When BiCdIn2O6 [#146] is calculated with r2SCAN, from the Fermi surface, the average plasma frequency is 1.36 eV.
When Li2RhCu [#47] is calculated with r2SCAN+rVV10, from the Fermi surface, the average plasma frequency is 5.58 eV.